Simulation summary

amorphous La2O3, Hf on La's site, mean over sites
functional: HSE
remark: this method failed its lab check; a learned potential made the glass; only 1 of 5 sites gave a value
effective Hubbard correlation energy U of the defect in the 0 charge state: 0.13 eV

a-Y$_{0.4}$O$_{0.6}$, nickel interstitial (Ni$_\text{i}$), mean over sites
functional: HSE
remark: this method failed its lab check; a learned potential made the glass; only 1 of 5 sites gave a value
effective Hubbard correlation energy U of the defect in the +3 charge state: 1.15 eV